Simulation summary

| Formula | Symmetry | Functional | Remark | Result |
|---|---|---|---|---|
| Ba2O(O2) | P-6m2 | r2SCAN | - | net moment per formula unit 0.00 μB |
| tetragonal HoOBr | P4/nmm | r2SCAN+D4 | 4f moments left out | net magnetic moment 0.00 μB/formula unit |